Simulation summary

formula	symmetry	functional	result
FeNi6Pt12	R-3	r2SCAN meta-GGA	Vzz(Fe) 0.17 ×10²¹ V/m²; EFG asymmetry parameter η at the Fe site 0.00; Vzz(Ni) -2.98 ×10²¹ V/m²; EFG asymmetry parameter η at the Ni site 0.82; Ni quadrupolar coupling magnitude 11.7 MHz; highest ν_NQR(Ni) 6.45 MHz
Cu2Pt7Sr3	R-3m, rhombohedral	r2SCAN meta-GGA	Vzz(Cu) -5.00 ×10²¹ V/m²; EFG asymmetry parameter η at the Cu site 0.00; Cu quadrupolar coupling magnitude 26.6 MHz; highest ν_NQR(Cu) 13.3 MHz
Pr4LiGe4	Pnma, orthorhombic	r2SCAN meta-GGA	Vzz(Li) -0.06 ×10²¹ V/m²; EFG asymmetry parameter η at the Li site 0.83; Li quadrupolar coupling magnitude 0.061 MHz; highest ν_NQR(Li) 0.034 MHz
cobalt phosphoselenide (CoPSe)	Pbca, orthorhombic	r2SCAN meta-GGA	Vzz(Se) 15.6 ×10²¹ V/m²; EFG asymmetry parameter η at the Se site 0.27
SnZnAgSc	Pmmm, orthorhombic	r2SCAN meta-GGA	Vzz(Zn) 2.63 ×10²¹ V/m²; EFG asymmetry parameter η at the Zn site 0.40; Zn quadrupolar coupling magnitude 7.76 MHz; highest ν_NQR(Zn) 2.26 MHz; Vzz(Sn) 21.4 ×10²¹ V/m²; EFG asymmetry parameter η at the Sn site 0.07
BiPb2NaSe4	P2/m, monoclinic	r2SCAN+rVV10	Vzz(Na) 0.091 ×10²¹ V/m²; EFG asymmetry parameter η at the Na site 0.98; Na quadrupolar coupling magnitude 0.230 MHz; highest ν_NQR(Na) 0.132 MHz; Vzz(Bi) -15.9 ×10²¹ V/m²; EFG asymmetry parameter η at the Bi site 0.02
GaCuPdCa	R3m, rhombohedral	r2SCAN meta-GGA	Vzz(Ca) -3.33 ×10²¹ V/m²; EFG asymmetry parameter η at the Ca site 0.00; Ca quadrupolar coupling magnitude 3.28 MHz; highest ν_NQR(Ca) 0.704 MHz; Vzz(Pd) 10.2 ×10²¹ V/m²; EFG asymmetry parameter η at the Pd site 0.00
SrCs2P2O6	R-3m, rhombohedral	r2SCAN meta-GGA	Vzz(Cs) 8.53 ×10²¹ V/m²; EFG asymmetry parameter η at the Cs site 0.00; Cs quadrupolar coupling magnitude 0.708 MHz; highest ν_NQR(Cs) 0.152 MHz; Vzz(Sr) 3.83 ×10²¹ V/m²; EFG asymmetry parameter η at the Sr site 0.00
Mn2FeF6	P42/mnm	r2SCAN+U	Vzz(Mn) 3.07 ×10²¹ V/m²; EFG asymmetry parameter η at the Mn site 0.40; Mn quadrupolar coupling magnitude 24.5 MHz; highest ν_NQR(Mn) 7.13 MHz; Vzz(Fe) 18.1 ×10²¹ V/m²; EFG asymmetry parameter η at the Fe site 0.28
WSc2BiO8	Cmmm, orthorhombic	r2SCAN meta-GGA	Vzz(Bi) -40.6 ×10²¹ V/m²; EFG asymmetry parameter η at the Bi site 0.46; Bi quadrupolar coupling magnitude 415 MHz; highest ν_NQR(Bi) 67.9 MHz; Vzz(Sc) -3.04 ×10²¹ V/m²; EFG asymmetry parameter η at the Sc site 0.34
MoVSc2O6	R3, rhombohedral	r2SCAN+U	Vzz(V) 8.10 ×10²¹ V/m²; EFG asymmetry parameter η at the V site 0.00; V quadrupolar coupling magnitude 10.2 MHz; highest ν_NQR(V) 2.18 MHz; Vzz(Mo) 0.38 ×10²¹ V/m²; EFG asymmetry parameter η at the Mo site 0.00
thallium(I) metaphosphate (TlPO3)	P21/c, monoclinic	r2SCAN meta-GGA	Vzz(Tl) -2.77 ×10²¹ V/m²; EFG asymmetry parameter η at the Tl site 0.33; Vzz(P) -7.98 ×10²¹ V/m²; EFG asymmetry parameter η at the P site 0.58
TaPtMgO6	P42nm, tetragonal	r2SCAN meta-GGA	Vzz(Mg) 0.64 ×10²¹ V/m²; EFG asymmetry parameter η at the Mg site 0.58; Mg quadrupolar coupling magnitude 3.07 MHz; highest ν_NQR(Mg) 0.871 MHz; Vzz(Ta) 11.2 ×10²¹ V/m²; EFG asymmetry parameter η at the Ta site 0.57
Sn2Fr3Br7	I4/mmm, tetragonal	r2SCAN+rVV10	Vzz(Sn) -0.138 ×10²¹ V/m²; EFG asymmetry parameter η at the Sn site 0.00
Th6CCl15	Im-3m, cubic	r2SCAN+rVV10	Vzz(Th) -9.88 ×10²¹ V/m²; EFG asymmetry parameter η at the Th site 0.00; Th quadrupolar coupling magnitude 743 MHz; highest ν_NQR(Th) 223 MHz; Vzz(C) 0.00 ×10²¹ V/m²
Al3Ir2Hf	Pmc21, orthorhombic	r2SCAN meta-GGA	Vzz(Hf) 11.5 ×10²¹ V/m²; Hf quadrupolar coupling magnitude 935 MHz; highest ν_NQR(Hf) 192 MHz
Au3Cu4Ni	I4/mmm, tetragonal	r2SCAN meta-GGA	Vzz(Cu) -0.82 ×10²¹ V/m²; EFG asymmetry parameter η at the Cu site 0.57; Cu quadrupolar coupling magnitude 4.38 MHz; highest ν_NQR(Cu) 2.31 MHz
GaNi2O4	Fd-3m, cubic	r2SCAN+U	Vzz(Ni) -0.13 ×10²¹ V/m²; EFG asymmetry parameter η at the Ni site 0.00; Ni quadrupolar coupling magnitude 0.491 MHz; highest ν_NQR(Ni) 0.245 MHz; Vzz(Ga) 0.00 ×10²¹ V/m²; Vzz(O) 3.49 ×10²¹ V/m²
K2PtO2	Immm	r2SCAN meta-GGA	Vzz(K) 1.20 ×10²¹ V/m²; EFG asymmetry parameter η at the K site 0.70; K quadrupolar coupling magnitude 1.76 MHz; highest ν_NQR(K) 0.948 MHz; Vzz(O) -9.61 ×10²¹ V/m²; EFG asymmetry parameter η at the O site 0.76
Y5PSe4	I4/mmm, tetragonal	r2SCAN meta-GGA	Vzz(P) -1.57 ×10²¹ V/m²; EFG asymmetry parameter η at the P site 0.00
Nb2Tl4O7	P-3m1, trigonal	r2SCAN+rVV10	Vzz(Nb) 5.65 ×10²¹ V/m²; EFG asymmetry parameter η at the Nb site 0.00; Nb quadrupolar coupling magnitude 43.7 MHz; highest ν_NQR(Nb) 7.29 MHz
BaSr2Zn2Ga2	R-3m	r2SCAN+rVV10	Vzz(Ga) 1.96 ×10²¹ V/m²; EFG asymmetry parameter η at the Ga site 0.00; Ga quadrupolar coupling magnitude 8.11 MHz; highest ν_NQR(Ga) 4.05 MHz
Zr4IrCu	P4/mmm	r2SCAN meta-GGA	Vzz(Cu) -3.70 ×10²¹ V/m²; EFG asymmetry parameter η at the Cu site 0.00; Cu quadrupolar coupling magnitude 19.7 MHz; highest ν_NQR(Cu) 9.85 MHz
Rb2K3PuO6	C2/m	r2SCAN+U	Vzz(Rb) 9.93 ×10²¹ V/m²; EFG asymmetry parameter η at the Rb site 0.12; Rb quadrupolar coupling magnitude 32.1 MHz; highest ν_NQR(Rb) 16.1 MHz